Calculated properties

Compound	Symmetry	Theory	Spin Hall conductivity in r2SCAN with the spin along its own flow [ħ/e S/cm]	Spin Hall conductivity in r2SCAN [ħ/e S/cm]
Ta₁₀Ga₅GeC₂	P1	r²SCAN, intrinsic part, bands filled at 300 K	257	-765